{"compound": "Si: the Si(001) surface with 1 B and 2 Ga added, structure cb8ce5", "method": "PBEsol", "energy from the start [eV]": -0.14}
{"compound": "HfO2: monoclinic HfO2 with 1 Ag, 2 N and 1 H added, and 3 O removed, structure 1dc69f", "method": "PBEsol", "energy from the start [eV]": -0.31}
{"compound": "4H-SiC + 4 C − 1 Si (charge −2, config. 398179)", "method": "DFT-r2SCAN", "energy from the start [eV]": -9.52}